Calculated properties

* parascandolaite (potassium trifluoromagnesate), interstitial magnesium (Mgᵢ): HSE06 (remark: further charges may be stable) trap level Et − Ev (+/2+) 7.34 eV, trap depth Ec − Et (+/2+) 2.27 eV, trap level Et − Ev (0/+) 8.36 eV, trap depth Ec − Et (0/+) 1.24 eV